Simulation summary

rev-vdW-DF2 predicts that ScAsS3 (Cmc21) has a volume of 21 A^3/atom.